Computed values

Sr6InGe2 (Immm) by r2SCAN => D(E_F) 0.37 per eV per atom
SrCuScSe2S (Cmcm), La_Sr, in the growth that favours it most by r2SCAN with HSE06 band edges (remark: further charges may be stable) => ΔH_f (E_F = E_VBM + E_g/2) 0.09 eV
TlAg2AsCl6 (R3) by r2SCAN+rVV10 => electron density-of-states effective mass 1.4 m0, N_C (300 K) 4e+19 cm^-3, energy offset of the second conduction band from the first 0.16 eV, m_h* 2.0 m0, hole density-of-states effective mass 5.6 m0, N_v at 300 K 3.3e+20 cm^-3
Hg2As3P (Pc) by HSE06 => calculated min. direct gap 1.07 eV